{"compound": "PbVO2(SeO3)F", "space_group": "Pbca, No. 61", "method": "PBE+U", "cell volume [Å³]": 1105, "number of formula units Z": 8, "volume per atom [Å³]": 15.35}